DFT results

| Formula | Space group | Theory | C46 [GPa] |
|---|---|---|---|
| Pt(NO3)2 | P21/c | r2SCAN+rVV10 | -1.8 |